Calculations on HoAu4 (Pnma) with PBE yield a theoretical density of 16.18 g/cm^3, an energy relative to competing phases of 18 meV per atom and a total density of states (TDOS) at EF of 0.35 per eV per atom.
Calculations on LiBaPO4 (P31c) with r2SCAN yield a theoretical density of 4.03 g/cm^3, an energy relative to competing phases of 7 meV per atom and an atomisation energy per atom of 5.55 eV/atom.
Calculations on RbGaS3 (P2_1/c) with r2SCAN yield a theoretical density of 2.95 g/cm^3, an energy relative to competing phases of 39 meV per atom and an atomisation energy per atom of 3.45 eV/atom.
With r2SCAN+U, we obtain for Na2BeFeF6 (Immm) a theoretical density of 3.46 g/cm^3 and an energy relative to competing phases of 149 meV per atom.